Crystal; Space group; Case; Method; Remark; Result; experiment
Ba2As2O7; Imma; -; SevenNet-l3i5 (machine-learned potential); -; average volume per atom 13.7 Å^3/atom; -
Ag5SbS4 (010) on SnTe (111); -; -; r²SCAN+rVV10; -; "ideal work of separation (W_sep) 0.38 J/m2; shortest interatomic distance across the interface 2.82 Å; interface dipole potential 0.47 eV"; -
Mg3CdZn2S6; Cm; -; DSH; -; calculated energy gap 4.22 eV; -
Pd2As/ZnO (0001) interface; -; -; DFT-r2SCAN; -; interfacial energy σ 1.14 J/m2; -
LiMg8Au6; R-3; (11-23) facet; DFT-r2SCAN; -; γ_surf 0.83 J/m2; -
AgBC4N4; P-43m; Zn-on-Ag substitution, 25% Zn; v2-sregTM; -; "total magnetic moment per cell 0.989 Bohr magnetons; largest local spin magnetic moment μ_spin 0.051 Bohr magnetons"; -
Ga7AlP8; F-43m; -; DFT-r2SCAN; -; "clamped-ion dielectric permittivity ε(∞) 9.11; phonon contribution to the static permittivity 2.05; n 3.02; refractive index anisotropy (Δn) 0.000; normal-incidence reflectance below the band gap 0.252; electronic polarizability αe 56.6 Å³ per formula unit"; -
IrSnS4; C2/m; two-dimensional structure, 4 layers; HSE12; -; average DOS within approximately ±0.2 eV of the Fermi level 0.360 states/eV per atom; -
SbO2IF8; P21/c; -; rVV10; -; calculated energy gap 1.98 eV; -
LiCePd2As2; P-3m1; -; DFT-r2SCAN; -; magnetic moment 0.00 μ_B/atom; -
LiScRhPt; F-43m; on the lattice of MgScRhPt; DFT-HSE06; -; "elastic stiffness coefficient c44 47.09 GPa; polycrystalline Poisson's ratio ν (Hill average) 0.321; aggregate compressional wave velocity VP 4.008 km s⁻¹; transverse acoustic velocity vT in polycrystalline form 2.060 km s⁻¹; Debye temperature derived from elastic moduli 272.8 K"; -
Rb2Au2NpTe4; C2/m; -; r²SCAN+rVV10; -; "Rb 4p orbital occupancy per atom 6.0; centre of gravity of the occupied Rb 4p states with respect to the Fermi energy -11.37 eV; Au 5d orbital occupancy per atom 9.7; centre of gravity of the occupied Au 5d states with respect to the Fermi energy -4.14 eV; Np 6d orbital occupancy per atom 2.4; Np 5f orbital occupancy per atom 4.1"; -
Mg3Pt3CuZn2; P-62m; -; DFT-r2SCAN; -; bulk elastic modulus 136 GPa; -
MgPt3O6; Cmmm; O monovacancy, site 8p at 0.21 0.37 0; r²SCAN with HSE06 band edges; -; emission FWHM at 300 K for electron capture in charge state 0 0.25 eV; -
CaY2Te4; P2/m; -; DFT-HSE06; -; calculated energy gap 1.22 eV; -
AgGaO2; I-42d; -; DFT-r2SCAN; -; "rms vibrational amplitude of silver in the c direction at 298 K 0.211 Å; √⟨u_⊥c²⟩ of Ag at 298 K 0.137 Å; rms vibrational amplitude of gallium in the c direction at 298 K 0.106 Å; √⟨u_⊥c²⟩ of Ga at 298 K 0.095 Å; rms vibrational amplitude of oxygen in the c direction at 298 K 0.129 Å; √⟨u_⊥c²⟩ of O at 298 K 0.110 Å"; -
FeOF; I41/a; -; DFT-r2SCAN; -; "TN 693 K; magnetic ordering temperature in the mean-field approximation 1140 K; paramagnetic Curie temperature θp -1320 K; bandwidth of spin-wave excitations 133 meV; spin-wave velocity along the fastest direction 35 km s⁻¹"; FeOF (P42/mnm): Néel temperature 315 K
MoCr2Si6; C222; -; DFT-r2SCAN; -; "band gap pressure coefficient 0.5 meV/GPa; calculated slope of Eg versus the natural logarithm of volume -0.10 eV; calculated rate of change of the minimum vertical gap with the natural logarithm of volume -1.17 eV; modulus of hydrostatic compression 215 GPa"; -
scheelite-type NH4TcO4; -; -; r²SCAN+rVV10; -; "hole eff. mass (ab plane) 5.6 m_0; hole effective mass along c 9.6 m_0"; -
La3Ag3Sb4; I-43d; -; r²SCAN+rVV10; -; "⟨q_Bader⟩(La) 1.58 e; ⟨q_Bader⟩(Ag) -0.52 e; ⟨q_Bader⟩(Sb) -0.80 e"; -
ScPd15Cu4; P4/mmm; -; DFT-r2SCAN; -; "first-neighbor distance r(Pd–Cu) 2.70 Å; closest Pd–Pd contact distance 2.70 Å; first-neighbor distance r(Sc–Pd) 2.74 Å"; -
Ba3V1.5As0.5O8; R-3m; disordered solid solution; DFT-HSE06; -; "bandgap calculated with spin–orbit coupling (SOC) 5.46 eV; calculated smallest direct band-gap energy Eg,dir 5.69 eV; calculated band gap bowing parameter 2.29 eV"; -
Sc2O2Se; I4/mmm; -; DFT-r2SCAN; -; "bulk modulus divided by modulus of rigidity 3.46; speed of longitudinal sound waves 5.71 km s⁻¹; transverse elastic wave velocity vt 2.61 km s⁻¹; average sound velocity 2.94 km s⁻¹; Debye characteristic temperature 357 K; minimum lattice contribution to the thermal conductivity 1.0 W/m-K"; -
monoclinic ZrO2; P21/c; complex formed by a Mg-on-Zr substitution and a Mg-on-Zr substitution; DFT-HSE06; shallow levels aren't counted; min. stable charge state -4 e; -
Mg3Nb6O11; P-3m1; -2.25% biaxial strain in the (0001) plane; DFT-HSE06; -; calculated energy gap 1.18 eV; -
InGeS3; C2/m; -; r²SCAN+rVV10; -; "hull distance 87 meV/atom; crystal binding energy relative to isolated atoms 3.67 eV atom⁻¹; ρ 4.16 g cm⁻³"; -
Ca2MgScAlSiS8; P21/m; -; r²SCAN+U, scaled to measurement; -; r²SCAN+U emission energy Eem of Mn²⁺ 1.81 eV; -
Ti2V3Pd; R-3m; on the lattice of Ti2V3Ni; DFT-r2SCAN; -; "mean nearest-neighbor separation 2.580 Å; avg. NN distance at the Pd site (6 neighbors) 2.498 Å"; -
W2MnB2; Immm; -; DFT-r2SCAN; -; "(ρλ)_max (worst transport axis) 10.4 ×10⁻¹⁶ Ω m²; charge-current spin polarization Pj -24 %"; -
C12H12Cl4N10Zn; P-1; -; r²SCAN+rVV10; -; average volume per atom 11.9 Å^3/atom; -
RuIr4; R-3m; -; r²SCAN+rVV10; -; average volume per atom 13.9 Å^3/atom; -
Rb4HCl3; Cmmm; at 4 GPa; r²SCAN+D3(BJ)-ATM; -; "average high-frequency dielectric constant 2.498; n_avg (long-wavelength limit, mean over directions) 1.581"; -